Simulation summary

In4AlN5 (space group R3m) by MACE-MPA-0 (machine-learned potential) => ΔHf -0.18 eV atom⁻¹
Dy6SbO12 (space group R-3) by DFT-HSE06 (remark: 4f levels left out) => calculated band gap in one spin channel 5.73 eV
C3H5F5N2O2V2 (space group P21) by r2SCAN+rVV10 => n(V 3d) per atom summed over filled states 2.9, vanadium 3d band centre (filled states only, valence band top at zero) -3.59 eV, n(C 2p) per atom summed over filled states 2.6, carbon 2p band centre (filled states only, valence band top at zero) -5.84 eV, n(O 2p) per atom summed over filled states 4.6, oxygen 2p band centre (filled states only, valence band top at zero) -3.56 eV
Sr3Ga4O9 (space group P-1), F atom occupying an O lattice site, 2i site, fractional coordinates 0.29, 0.24, 0.2, growth regime where this defect forms most readily by r2SCAN with HSE06 band edges => E_f(q = +1, EF = E_VBM) -2.42 eV, E_f(q = -1, EF = E_VBM) 5.15 eV
LaSc4Au5 (space group P4/mmm) by DFT-r2SCAN => electric field gradient Vzz at La -17.6 ×10²¹ V/m², EFG asymmetry (La) 0.00, La quadrupolar coupling constant CQ (absolute value) 87.6 MHz, highest La NQR frequency 18.8 MHz
Rb3NaTh2Te6 (space group C2/m) by r2SCAN+rVV10 => atomic volume 39.4 Å^3/atom
RbOsO4 (space group I41/a) by DFT-r2SCAN => atomic volume 18.9 Å^3/atom
Si3Ge(112) [P-4m2] [diamond structure (110)] on KHgF3(110) [Pm-3m] by r2SCAN+rVV10 => W_sep 2.69 J m⁻², shortest nearest-neighbour distance across the interface 1.64 Å, dipole potential step across the interface 0.323 eV